{"formula": "La2Au4GeBi", "sg": "P-3m1", "xc": "r2SCAN", "reflectivity (450 nm) [%]": 51, "reflectivity (550 nm) [%]": 47, "reflectivity (633 nm) [%]": 56, "reflectivity (650 nm) [%]": 57}